{"formula": "CaZnSi", "sg": "P63/mmc", "case": "V_Ca^0 center, pure-element reservoirs, 54-atom supercell", "xc": "MACE-MPA-0 (machine-learned potential)", "formation energy [eV]": 3.0}
{"formula": "SrGa2O4", "sg": "P21", "case": "Mg on Ga's site, site 2a at 0.29 0.33 0.81, in the growth that favours it most", "xc": "r2SCAN with HSE06 band edges", "formation energy with Fermi level at valence band top (charge +2) [eV]": 1.82, "formation energy with Fermi level at valence band top (charge 0) [eV]": 2.23, "formation energy with Fermi level at valence band top (charge -1) [eV]": 3.62}
{"formula": "AlAsO3", "sg": "R-3", "case": "holes", "xc": "HSE06+SOC", "highest power factor over relaxation time (300 K) [×10¹⁰ W/(m K² s)]": 4.0, "highest power factor over relaxation time (600 K) [×10¹⁰ W/(m K² s)]": 10, "highest power factor over relaxation time (900 K) [×10¹⁰ W/(m K² s)]": 17}
{"formula": "Au3InSb2", "sg": "I4/mmm", "xc": "r2SCAN+D3(BJ)", "formation energy [eV per atom]": -0.1}